{"formula": "zinc selenate", "sg": "Pnma, orthorhombic", "xc": "DFT-r2SCAN", "number of electrons in occupied 3d states per Zn atom": 9.9, "normalized first moment of the occupied Zn 3d projected density of states about the VBM [eV]": -4.00, "number of electrons in occupied 4p states per Se atom": 1.4, "normalized first moment of the occupied Se 4p projected density of states about the VBM [eV]": -5.70, "number of electrons in occupied 2p states per O atom": 5.0, "normalized first moment of the occupied O 2p projected density of states about the VBM [eV]": -2.67}
{"formula": "C16H32N2O9", "sg": "C2, monoclinic", "xc": "r²SCAN+rVV10", "number of electrons in occupied 2p states per C atom": 2.7, "normalized first moment of the occupied C 2p projected density of states about the VBM [eV]": -5.34, "number of electrons in occupied 1s states per H atom": 0.6, "normalized first moment of the occupied H 1s projected density of states about the VBM [eV]": -5.67, "number of electrons in occupied 2p states per O atom": 4.8, "normalized first moment of the occupied O 2p projected density of states about the VBM [eV]": -4.13}
{"formula": "intermetallic TiCo2Ga5", "sg": "I4/mmm, tetragonal", "xc": "DFT-r2SCAN", "number of electrons in occupied 4p states per Ga atom": 2.2, "occupied Ga 4p band center relative to the Fermi level [eV]": -4.33}
{"formula": "strontium platinum antimonide (SrPt5Sb2)", "sg": "Immm, orthorhombic", "xc": "DFT-r2SCAN", "number of electrons in occupied 5d states per Pt atom": 9.1, "occupied Pt 5d band center relative to the Fermi level [eV]": -3.27, "number of electrons in occupied 5s states per Sb atom": 1.6, "occupied Sb 5s band center relative to the Fermi level [eV]": -10.54, "number of electrons in occupied 5p states per Sb atom": 3.4, "occupied Sb 5p band center relative to the Fermi level [eV]": -4.65}
{"formula": "C18H12F4", "sg": "P-1", "xc": "r²SCAN+rVV10", "number of electrons in occupied 2p states per C atom": 2.7, "normalized first moment of the occupied C 2p projected density of states about the VBM [eV]": -5.74, "number of electrons in occupied 1s states per H atom": 0.7, "normalized first moment of the occupied H 1s projected density of states about the VBM [eV]": -6.66, "number of electrons in occupied 2p states per F atom": 5.1, "normalized first moment of the occupied F 2p projected density of states about the VBM [eV]": -7.02}
{"formula": "CoGeS", "sg": "P2_1/c, monoclinic", "xc": "DFT-r2SCAN", "number of electrons in occupied 3d states per Co atom": 7.9, "normalized first moment of the occupied Co 3d projected density of states about the VBM [eV]": -2.00, "number of electrons in occupied 4s states per Ge atom": 1.6, "normalized first moment of the occupied Ge 4s projected density of states about the VBM [eV]": -8.09, "number of electrons in occupied 4p states per Ge atom": 2.5, "normalized first moment of the occupied Ge 4p projected density of states about the VBM [eV]": -3.56}
{"formula": "Rb2MgPu2S6", "sg": "C2/m", "xc": "r²SCAN+rVV10", "number of electrons in occupied 4p states per Rb atom": 6.0, "normalized first moment of the occupied Rb 4p projected density of states about the VBM [eV]": -10.52, "number of electrons in occupied 6d states per Pu atom": 2.4, "number of electrons in occupied 5f states per Pu atom": 5.0, "normalized first moment of the occupied Pu 5f projected density of states about the VBM [eV]": -1.31, "number of electrons in occupied 3p states per S atom": 4.7}
{"formula": "AuBr2Cl4CuRb2", "sg": "I4/mmm, tetragonal", "xc": "r²SCAN+rVV10", "number of electrons in occupied 4p states per Br atom": 5.6, "normalized first moment of the occupied Br 4p projected density of states about the VBM [eV]": -2.38, "number of electrons in occupied 3p states per Cl atom": 5.5, "normalized first moment of the occupied Cl 3p projected density of states about the VBM [eV]": -3.19}
{"formula": "Cu5Ge2", "sg": "Cmcm", "xc": "DFT-r2SCAN", "number of electrons in occupied 3d states per Cu atom": 9.7, "occupied Cu 3d band center relative to the Fermi level [eV]": -3.35, "number of electrons in occupied 4s states per Ge atom": 1.6, "occupied Ge 4s band center relative to the Fermi level [eV]": -8.59, "number of electrons in occupied 4p states per Ge atom": 3.2, "occupied Ge 4p band center relative to the Fermi level [eV]": -3.68}
{"formula": "ordered FeRh2Ga0.5Al0.5", "sg": "P4/mmm, tetragonal", "xc": "DFT-r2SCAN", "number of electrons in occupied 3d states per Fe atom": 6.4, "occupied Fe 3d band center relative to the Fermi level [eV]": -4.39, "number of electrons in occupied 4d states per Rh atom": 8.4, "occupied Rh 4d band center relative to the Fermi level [eV]": -3.47, "number of electrons in occupied 4s states per Ga atom": 1.2, "occupied Ga 4s band center relative to the Fermi level [eV]": -8.01}
{"formula": "Ni5O24P6Sb", "sg": "R3, rhombohedral", "xc": "r²SCAN+U", "number of electrons in occupied 3p states per P atom": 1.0, "normalized first moment of the occupied P 3p projected density of states about the VBM [eV]": -5.25, "number of electrons in occupied 2p states per O atom": 5.0, "normalized first moment of the occupied O 2p projected density of states about the VBM [eV]": -3.16}
{"formula": "intermetallic VPd8Al2", "sg": "C2/m, monoclinic", "xc": "DFT-r2SCAN", "number of electrons in occupied 3d states per V atom": 3.6, "occupied V 3d band center relative to the Fermi level [eV]": -1.88, "number of electrons in occupied 4d states per Pd atom": 9.3, "occupied Pd 4d band center relative to the Fermi level [eV]": -3.06, "number of electrons in occupied 3p states per Al atom": 2.0, "occupied Al 3p band center relative to the Fermi level [eV]": -3.97}
{"formula": "lead magnesium cadmium fluoride (PbMgCdF6)", "sg": "P-31c, trigonal", "xc": "DFT-r2SCAN", "number of electrons in occupied 6s states per Pb atom": 1.9, "normalized first moment of the occupied Pb 6s projected density of states about the VBM [eV]": -4.24, "number of electrons in occupied 6p states per Pb atom": 0.6, "normalized first moment of the occupied Pb 6p projected density of states about the VBM [eV]": -3.25, "number of electrons in occupied 4d states per Cd atom": 9.9, "normalized first moment of the occupied Cd 4d projected density of states about the VBM [eV]": -5.66}
{"formula": "intermetallic PdInSn3", "sg": "C2/m, monoclinic", "xc": "DFT-r2SCAN", "number of electrons in occupied 4d states per Pd atom": 9.3, "occupied Pd 4d band center relative to the Fermi level [eV]": -3.93, "number of electrons in occupied 5s states per In atom": 1.3, "occupied In 5s band center relative to the Fermi level [eV]": -5.28, "number of electrons in occupied 5p states per In atom": 1.8, "occupied In 5p band center relative to the Fermi level [eV]": -3.97}
{"formula": "barium platinum germanide (Ba2Pt2Ge)", "sg": "C2/c, monoclinic", "xc": "DFT-r2SCAN", "number of electrons in occupied 5p states per Ba atom": 6.0, "occupied Ba 5p band center relative to the Fermi level [eV]": -13.91, "number of electrons in occupied 5d states per Pt atom": 9.2, "occupied Pt 5d band center relative to the Fermi level [eV]": -3.21, "number of electrons in occupied 4s states per Ge atom": 1.7, "occupied Ge 4s band center relative to the Fermi level [eV]": -8.53}
{"formula": "intermetallic CoNi7", "sg": "P-6m2, hexagonal", "xc": "DFT-r2SCAN", "number of electrons in occupied 3d states per Co atom": 7.7, "occupied Co 3d band center relative to the Fermi level [eV]": -3.11, "number of electrons in occupied 3d states per Ni atom": 8.8, "occupied Ni 3d band center relative to the Fermi level [eV]": -2.41}